DFT results

[G0W0@r2SCAN, before the exciton] YMg5Al9C10 in P1: calculated G0W0 band gap without excitonic effects = 2.47 eV
[DFT-r2SCAN] HfZr3Co4Pt4In4 in P-43m, spins tetrahedral (remark: doubtful): relative energy vs. the run started with all spins parallel = -5.780 meV per Co atom
[DFT-HSE06] Na2Ca3B5O8(SO4)2(OH)2Cl in C2/c, Na vacancy (remark: further charges may be stable): trap level Et − Ev (0/-1) = 0.81 eV, trap depth Ec − Et (0/-1) = 6.70 eV
[DFT-r2SCAN] scandium tin sulfide (Sc₅SnS₄) in I4/m: E_f = -1.76 eV atom⁻¹
[HSE06 + SOC] Ca₄GeSi in R3̄m, conduction-band electrons: S (300 K, doping 1e+18 cm⁻³) = -469 μV K⁻¹, S (300 K, doping 1e+19 cm⁻³) = -274 μV K⁻¹, S (300 K, doping 1e+20 cm⁻³) = -109 μV K⁻¹, S (300 K, doping 1e+21 cm⁻³) = -31 μV K⁻¹
[r2SCAN+rVV10] body-centered cubic Li(110) on a cubic ZnTe(110) substrate (remark: this method failed a lab check: work of separation): ideal work of separation = 1.09 J m-2
[PET-OMat-S (machine-learned potential)] niobium tungsten ruthenium carbide (Nb₂WRuC₄) in P3m1: lowest q = 0 optical phonon frequency ν_opt (minus sign if imaginary) = 90.89 cm⁻¹
[r2SCAN + SOC] antimony sulfoiodide in Pnma: hole-band spin splitting = 0.00 meV, coefficient α of the SOC-induced valence-band spin splitting = 0.00 eV Å, spin splitting ΔCB = 0.00 meV, spin-splitting strength α in the conduction band = 0.00 eV Å
[DFT-r2SCAN] calcium magnesium gallium nitride (Ca₂MgGaN) in P4/mmm: bulk modulus B = 61 GPa
[DFT-r2SCAN] Ba₃O₂S in P3̄m1: elastic modulus c11 = 96.0 GPa, elastic modulus c12 = 45.7 GPa, elastic modulus c13 = 42.6 GPa, elastic modulus c33 = 97.9 GPa, elastic modulus c44 = 36.5 GPa, elastic modulus c14 = 1.4 GPa
[DFT-r2SCAN] Sr-Sc-Pt-Al compound Sr₂ScPt₄Al₃ in P4̄m2: average Bader volume of Sr = 18.1 Å3, average Bader volume of Sc = 11.6 Å3, average Bader volume of Pt = 32.9 Å3, average Bader volume of Al = 8.6 Å3
[DFT-r2SCAN] Sc₃AsP₂ in Pnma: width of the photon-energy range with hyperbolic dispersion = 0.00 eV, interband ε2 averaged over 800–2500 nm = 7.8
[DFT-r2SCAN] Y-Mn-Ga compound Y₂MnGa₈ in P4/mmm: unscreened plasma frequency = 3.54 eV, rms electron group velocity at EF = 5.23 ×10⁵ m/s, electrical resistivity times electron MFP = 22.4 ×10⁻¹⁶ Ω m², plasma frequency along the direction where it is lowest = 3.35 eV, highest plasma frequency ωp in any direction = 3.89 eV, ρλ product along the best axis = 18.9 ×10⁻¹⁶ Ω m²
[PET-OMat-S (machine-learned potential)] Ir-Ni compound IrNi₅ in C2/m, -0.8% uniaxial strain along [001]: atomic volume = 11.5 Å³/atom
[DFT-PBEsol] Al₂SeS in P2/m: atomic volume = 24.5 Å³/atom
[r2SCAN+rVV10 with HSE06 band edges] cubic SrO(100)/tetragonal SnO₂(100): valence band offset Ev(SrO) − Ev(SnO₂) = 2.78 eV, conduction band offset Ec(SrO) − Ec(SnO₂) = 4.70 eV